| Compound | Space group | Theory | Result |
|---|---|---|---|
| Cu3NbSe4 | I-42m | HSE06 | volume of the conventional unit cell 355.8 Å³; number of atoms in the cell 16 |
| As4 Hg2 Si1 Sn1 | C2 | PET-OMAD-S (machine-learned potential) | volume of the conventional unit cell 414.6 Å³; number of atoms in the cell 16 |
| LiMg2N | P63/mmc | GGA-PBE | volume of the conventional unit cell 129.0 Å³; number of atoms in the cell 8 |
| potassium indium bromide (KInBr<sub>2</sub>) | P2<sub>1</sub>/m | r2SCAN+rVV10 | volume of the conventional unit cell 331.2 Å³; number of atoms in the cell 8; volume per atom 41.40 Å³ |